Computed values

formula & symmetry & theory & free-carrier plasma energy without interband screening [eV] & smallest principal Drude plasma energy ħω_p [eV] & −Re(ε)/Im(ε) at a wavelength of 633 nm & αs (opaque sample) [%] & VLT (10 nm film) [%] & spectral extent of optical hyperbolicity [eV] \\
\hline
Pd2Cu3Au & P4/mmm & r²SCAN & 5.89 & 5.83 & 0.63 & 32 & 29 & 0.00 \\